* K2Lu2CuO5 (P-3m1): r2SCAN+rVV10 unit cell volume 284.8 Å³, number of formula units Z 2, volume per atom 14.24 Å³
* C2H4N4 (P21/c): HSE06+D3(BJ) unit-cell volume (40 atoms) 419.0 Å³
* Ge (C2/m): PBEsol volume of the conventional unit cell (2 atoms) 37.98 Å³
* V4GaC2As (P-6m2): r2SCAN cell volume V 94.40 Å³, number of formula units Z 1, volume per atom 11.80 Å³
* Y15Bi16MoO48 (R3): r2SCAN cell volume (hexagonal axes, 240 atoms) 3770 Å³
* HfZrRu2Sn2 (P-4m2): r2SCAN unit-cell volume 126.8 Å³, number of formula units Z 1
* K3OsNb2O9 (P-3m1): r2SCAN unit cell volume 186.4 Å³, number of atoms in the cell 15
* Ti2Co8NiGa (P3m1): PBEsol unit cell volume 137.6 Å³, number of atoms in the cell 12
* TiNb6In (Amm2): MACE-MPA-0 (machine-learned potential) cell volume (16 atoms) 295.3 Å³
* CsRbMgI4 (Cmcm): HSE06 cell volume (28 atoms) 1285 Å³, volume per atom 45.88 Å³
* wurtzite zinc selenide: r2SCAN cell volume V 91.03 Å³, number of atoms in the cell 4
* Eu2Mn12Co5 (R-3m): PBE+U unit cell volume (hexagonal axes, Z = 3) 782.6 Å³
* Ca10CuAg (I4/mmm): HSE06 unit-cell volume 894.7 Å³, number of formula units Z 2
* zinc germanium arsenide (Pna21): AM05 cell volume V 360.3 Å³, number of atoms in the cell 16
* double perovskite SFMO (I4/m): r2SCAN+U unit cell volume (Z = 2) 247.2 Å³, volume per atom 12.36 Å³
* KAg3ZrSe2S2 (Cmm2): MS-PBEl cell volume 519.7 Å³, number of atoms in the cell 18
* defect chalcopyrite zinc thiogallate: vdW-DF3-opt2 volume of the unit cell (Z = 2) 290.1 Å³, volume per atom 20.72 Å³
* La3Co2NbO9 (P21/c): r2SCAN+U unit cell volume (Z = 4) 772.8 Å³
* KAgS2O7 (P-1): r2SCAN unit cell volume (22 atoms) 315.0 Å³
* cubic cadmium fluoride: PBE volume of the conventional unit cell (12 atoms) 165.6 Å³
* CuAl2AsSe2 (I-4m2): r2SCAN volume of the unit cell 264.4 Å³, number of atoms in the cell 12
* Li3In (I4/mmm): r2SCAN+SOC volume of the conventional unit cell (Z = 2) 146.2 Å³
* Ca9MnO8(AsO4)2 (R-3m): r2SCAN+U+rVV10 conventional cell volume (hexagonal axes, 84 atoms) 1142 Å³
* LaAgZn2 (F-43m): HSE06 unit cell volume (16 atoms) 345.4 Å³